Calculated properties

Q: What does LDA give for CaMgCo₄O₈ (space group Amm2, No. 38) (remark: doubtful: the cell and its end members may not have kept one structure)?
A: The enthalpy of mixing ΔH_mix from the Cmcm end members CaCo₂O₄ and MgCo₂O₄ is 6.077 meV atom⁻¹.